compound; space group; case; method; remark; result
CdAlRhO₄; P4₁22; -; r²SCAN; -; "E_hull 0.0 meV/atom; cohesive energy (E_coh) 4.97 eV/atom; mass per unit volume 6.48 g/cm^3"
Ba₄GeI₄; C2/m; at 300 kelvin; r2SCAN+rVV10; -; "median free path ℓ of the phonons that carry heat 19 nm; median v_g of heat-carrying phonons 1.3 km/s; τ_median of heat-conducting phonons 13 ps"
Ag2AsPN4; I-4; -; optB88-vdW; doubtful; harmonic mean of the directional hole effective masses 1.468 m0
Sc2Co2Si2C; C2/m; -; r²SCAN; -; "shortest Co–C distance 1.74 angstrom; shortest Co–Si distance 2.24 angstrom; shortest Sc–C distance 2.42 angstrom"